{"compound": "Sc5Y", "space_group": "Cm, monoclinic", "method": "DFT-r2SCAN", "4d-projected electron count per Y site in the occupied bands": 2.3, "band center ε_4d − E_F of occupied Y states [eV]": -1.13, "3d-projected electron count per Sc site in the occupied bands": 1.8, "band center ε_3d − E_F of occupied Sc states [eV]": -0.93}
{"compound": "Sn substituting for Si at the TiN(001)/Si(001) interface", "system": "1.35×10¹⁴ cm⁻²", "method": "DFT-r2SCAN", "remark": "an idealized interface; this method failed its lab check", "ΔE_seg (bulk Si → interface) [eV]": -0.48, "ΔΦ_Bn (doped − undoped) [eV]": -0.01}